First-principles data

When N_i in amorphous Ga0.4O0.6 (avg. over sites) is calculated with DFT-HSE06 (remark: this method missed its lab check; a learned potential made the glass), the E_t − E_V, vertical transition 0 → +1 is 0.18 eV, the vertical charge transition level below the CBM, charge 0 to +1 is 3.57 eV, the E_t − E_V, vertical transition -1 → 0 is 0.84 eV, the vertical charge transition level below the CBM, charge -1 to 0 is 2.91 eV, the E_t − E_V, vertical transition -3 → -2 is 1.11 eV and the vertical charge transition level below the CBM, charge -3 to -2 is 2.64 eV.

We ran DFT-HSE06 on Ag on Si's site in amorphous Si3N4 (mean over sites) (remark: this method missed its lab check in oxides; a learned potential made the glass) and found that its E_t − E_V, vertical transition 0 → -1 is 1.82 eV, its vertical charge transition level below the CBM, charge 0 to -1 is 2.40 eV, its E_t − E_V, vertical transition -1 → -2 is 2.51 eV, its vertical charge transition level below the CBM, charge -1 to -2 is 1.76 eV, its E_t − E_V, vertical transition -2 → -3 is 3.21 eV and its vertical charge transition level below the CBM, charge -2 to -3 is 1.06 eV.

When Al_Sn in amorphous Sn0.3333O0.6667 (avg. over sites) is calculated with DFT-HSE06 (remark: this method missed its lab check; a learned potential made the glass; often inside a band), the E_t − E_V, vertical transition 0 → -1 is 2.64 eV and the vertical charge transition level below the CBM, charge 0 to -1 is -0.34 eV.

When P on Si's site in amorphous Al2SiO5 (mean over sites) is calculated with DFT-HSE06 (remark: this method missed its lab check; a learned potential made the glass; HSE06 spreads holes too much in silica; often inside a band), the E_t − E_V, vertical transition 0 → -1 is 5.89 eV and the vertical charge transition level below the CBM, charge 0 to -1 is -0.15 eV.

When Ni_Si in amorphous Hf0.1818Si0.1818N0.1818O0.4545 (avg. over sites) is calculated with DFT-HSE06 (remark: this method missed its lab check in oxides; a learned potential made the glass), the E_t − E_V, vertical transition -1 → -2 is 2.94 eV, the vertical charge transition level below the CBM, charge -1 to -2 is 1.46 eV, the E_t − E_V, vertical transition -2 → -1 is 0.70 eV, the vertical charge transition level below the CBM, charge -2 to -1 is 3.70 eV, the E_t − E_V, vertical transition -3 → -2 is 2.55 eV and the vertical charge transition level below the CBM, charge -3 to -2 is 1.84 eV.

We ran DFT-HSE06 on P on O's site in amorphous La2O3 (mean over sites) (remark: this method missed its lab check; a learned potential made the glass; only 2 of 4 sites gave a value; often inside a band) and found that its E_t − E_V, vertical transition +1 → 0 is 4.91 eV and its vertical charge transition level below the CBM, charge +1 to 0 is -0.04 eV.

We ran DFT-HSE06 on In_Ti in amorphous Sr0.2Ti0.2O0.6 (avg. over sites) (remark: this method missed its lab check; a learned potential made the glass; only 2 of 6 sites gave a value) and found that its E_t − E_V, vertical transition -1 → 0 is 0.05 eV, its vertical charge transition level below the CBM, charge -1 to 0 is 4.85 eV, its E_t − E_V, vertical transition -2 → -3 is 4.28 eV and its vertical charge transition level below the CBM, charge -2 to -3 is 0.70 eV.

When Ti on Sc's site in amorphous Sc2O3 (mean over sites) is calculated with DFT-HSE06 (remark: this method missed its lab check; a learned potential made the glass), the E_t − E_V, vertical transition +1 → 0 is 4.90 eV, the vertical charge transition level below the CBM, charge +1 to 0 is 0.59 eV, the E_t − E_V, vertical transition 0 → +1 is 2.44 eV, the vertical charge transition level below the CBM, charge 0 to +1 is 3.05 eV, the E_t − E_V, vertical transition -1 → 0 is 3.75 eV and the vertical charge transition level below the CBM, charge -1 to 0 is 1.73 eV.

When N on O's site in amorphous HfSiO4 (mean over sites) is calculated with DFT-HSE06 (remark: this method missed its lab check; a learned potential made the glass), the E_t − E_V, vertical transition 0 → -1 is 3.85 eV, the vertical charge transition level below the CBM, charge 0 to -1 is 2.09 eV, the E_t − E_V, vertical transition -1 → 0 is 0.77 eV and the vertical charge transition level below the CBM, charge -1 to 0 is 5.17 eV.

We ran DFT-HSE06 on Sc_Si in amorphous Si0.4N0.4O0.2 (avg. over sites) (remark: this method missed its lab check in oxides; a learned potential made the glass; only 1 of 6 sites gave a value) and found that its E_t − E_V, vertical transition -1 → 0 is 0.25 eV and its vertical charge transition level below the CBM, charge -1 to 0 is 4.38 eV.